Calculated properties

BLYP predicts that hexagonal CaYPt4In2 (P-6m2) has a volume of the conventional unit cell (Z = 1) of 174.9 Å³.
DFT (PBEsol) gives tetragonal LaMoN2 (P4/mmm) a volume of the conventional unit cell (Z = 1) of 55.77 Å³.
SCAN gives tetragonal Sb (P4/mmm) a volume of the conventional unit cell (1 atom) of 29.15 Å³ and a volume per atom of 29.15 Å³.
SOGGA11 predicts that orthorhombic MoP2 (Cmc21) has a volume of the conventional unit cell (Z = 4) of 177.0 Å³ and a volume per atom of 14.75 Å³.
DFT (PBEsol) gives monoclinic SrBiO3 (C2/m) a volume of the conventional unit cell (20 atoms) of 310.9 Å³.
DFT (r2SCAN) predicts that cubic Sc3ZrP4 (Pm-3m) has a volume of the conventional unit cell (8 atoms) of 149.2 Å³.
DFT (r2SCAN) predicts that Tl2OsO5 (Pnma) has a volume of the conventional unit cell of 549.1 Å³, a number of atoms in the cell of 32 and a volume per atom of 17.16 Å³.
DFT (r2SCAN) predicts that orthorhombic Ti2Co2Al (Immm) has a volume of the conventional unit cell (10 atoms) of 136.0 Å³.
DFT (r2SCAN) gives orthorhombic Ir2PdMg3 (Cmmm) a volume of the conventional unit cell (Z = 2) of 179.7 Å³ and a volume per atom of 14.97 Å³.
DFT-LDA gives rhombohedral CdGeO3 (R-3c) a volume of the conventional unit cell (hexagonal axes) of 303.3 Å³ and a number of formula units Z of 6.
DFT (PBE) gives antiperovskite Ca3SnO (Pm-3m) a volume of the conventional unit cell of 114.0 Å³, a number of formula units Z of 1 and a volume per atom of 22.80 Å³.
r2SCAN+U predicts that tetragonal Ba4Cu3O7 (P42/mmc) has a volume of the conventional unit cell (28 atoms) of 479.9 Å³.